Simulation summary

According to HSE, Na₃CrSiO₄(CO₃) (P2₁/m, No. 11) has a highest Cr on-site moment magnitude within atom-centered spheres of 2.41 μB.
At the r2SCAN with HSE06 band edges level, F on Se's site in Cu2InAlSe4 (I-42m) shows a ZPL energy for hole capture by the 0 charge state of 0.86 eV and a classical barrier for nonradiative hole capture in charge state 0 of 0.13 eV.